formula  space group  theory  result
L12 Pd₃La  -  PBEsol  volume of the conventional unit cell (Z = 1) 71.96 Å³
CuNi₃Co₃  Cm  SevenNet-l3i5 (machine-learned potential)  volume of the conventional unit cell 152.4 Å³; number of formula units Z 2
Ni₅FeV₄  P4/mmm  r²SCAN  volume of the conventional unit cell (Z = 1) 115.0 Å³
PtRh₂Zr₆  I422  r²SCAN  volume of the conventional unit cell 718.6 Å³; number of formula units Z 4
Mg₆Y₄SiGe₃  P1  SevenNet-l3i5 (machine-learned potential)  volume of the conventional unit cell 315.6 Å³; number of atoms in the cell 14; volume per atom 22.54 Å³
GeSnTe₂  P4/mmm  PBEsol  volume of the conventional unit cell 113.3 Å³; number of formula units Z 1
NaS  R3m  r²SCAN  volume of the conventional unit cell (hexagonal axes, 12 atoms) 267.3 Å³
Cu2ZnO4  P2/c  r²SCAN  volume of the conventional unit cell (Z = 2) 154.7 Å³; volume per atom 11.05 Å³